Within vdW-DF-C09, monoclinic zirconium tin platinum sulfide (ZrSnPtS6) (#8) is found to have a unit cell volume (Z = 2) of 370.8 Å³.